At the Boltzmann equation in the hybrid HSE06 level, manganese(II) metasilicate in C2/c (remark: without scattering by spins) shows a ratio of maximum to minimum directional lattice thermal conductivity at 300 K from the Boltzmann transport equation with HSE06 of 2.90, a lowest directional lattice thermal conductivity at 300 K from the Boltzmann transport equation with HSE06 of 1.69 W/m-K and a HSE06 lattice thermal conductivity κ_lat at 300 K, averaged over x, y and z of 2.79 W/m-K.
At the Boltzmann equation in the hybrid HSE06 level, V₂SiO₅ in I4₁/amd (remark: without scattering by spins) shows a ratio of maximum to minimum directional lattice thermal conductivity at 300 K from the Boltzmann transport equation with HSE06 of 2.16, a lowest directional lattice thermal conductivity at 300 K from the Boltzmann transport equation with HSE06 of 8.46 W/m-K, an average lattice thermal conductivity at 300 K from the Boltzmann transport equation (HSE06) of 15.00 W/m-K and an average lattice thermal conductivity at 300 K for a grain size of 20 nm (HSE06) of 7.38 W/m-K.
According to Boltzmann equation in the hybrid HSE06, cesium sodium chromium fluoride (Cs₂NaCrF₆) in R3̄m (remark: without scattering by spins) has a ratio of maximum to minimum directional lattice thermal conductivity at 300 K from the Boltzmann transport equation with HSE06 of 1.13, a lowest directional lattice thermal conductivity at 300 K from the Boltzmann transport equation with HSE06 of 0.84 W/m-K and a HSE06 lattice thermal conductivity κ_lat at 300 K, averaged over x, y and z of 0.90 W/m-K.